First-principles data

- orthorhombic TiPd₆Au₂ (space group Fmmm, No. 69): r2SCAN meta-GGA unit cell volume (36 atoms) 554.8 Å³, volume per atom 15.41 Å³
- tetragonal BaScAu₂ (space group P4/mmm, No. 123): PET-OMat-S (machine-learned potential) unit cell volume (4 atoms) 101.1 Å³
- triclinic Mg₄ZrN₄ (space group P1̄, No. 2): r2SCAN+rVV10 unit cell volume (18 atoms) 228.6 Å³, volume per atom 12.70 Å³
- rhombohedral AgCu₂Sn (space group R3m, No. 160): DFT (PBEsol) unit cell volume (hexagonal axes) 370.9 Å³, number of formula units Z 6, volume per atom 15.45 Å³
- orthorhombic Sc₃NSe (space group Cmcm, No. 63): r2SCAN meta-GGA unit cell volume (20 atoms) 326.6 Å³, volume per atom 16.33 Å³
- tetragonal Cu₃AlS₄ (space group I4̄2m, No. 121): DFT-LDA unit cell volume (16 atoms) 272.8 Å³
- tetragonal TiNb₃O₈ (space group P4̄m2, No. 115): r2SCAN meta-GGA unit cell volume (Z = 1) 154.9 Å³
- tetragonal BaSr₂PAs (space group P4mm, No. 99): PET-OMat-S+D3(BJ) (machine-learned potential) unit cell volume (Z = 1) 200.6 Å³
- Zn2CdTeO6 (space group R3): r2SCAN+D4 unit cell volume (hexagonal axes) 344.6 Å³, number of atoms in the cell 30
- monoclinic Y₂WMoSn₂C (space group Cm, No. 8): DFT (PBEsol) unit cell volume (Z = 2) 277.0 Å³, volume per atom 19.78 Å³
- cubic Y₃ScO (space group Pm3̄m, No. 221): DFT (PBEsol) unit cell volume (5 atoms) 110.6 Å³
- Lu2Y2C3 (space group I-4): r2SCAN+rVV10 unit cell volume (Z = 4) 457.8 Å³
- tetragonal Sc₂O₂Se (space group I4/mmm, No. 139): PET-OMat-S (machine-learned potential) unit cell volume 150.7 Å³, number of atoms in the cell 10
- monoclinic indium monoselenide (space group Cm, No. 8): MACE-MPA-0+D3(BJ) (machine-learned potential) unit cell volume (Z = 4) 241.5 Å³
- Sr2MgCl6 (space group C2/m): rev-vdW-DF2 unit cell volume (Z = 2) 446.4 Å³
- TaAu3 (space group I4/mmm): DFT-LDA unit cell volume (Z = 2) 133.9 Å³